DFT results

At the r2SCAN level, Sr4Zr4O11 [P1, no. 1] shows a rms displacement at 298 K (O, a) of 0.094 Å, a rms displacement at 298 K (O, b) of 0.102 Å and a rms displacement at 298 K (O, c) of 0.095 Å.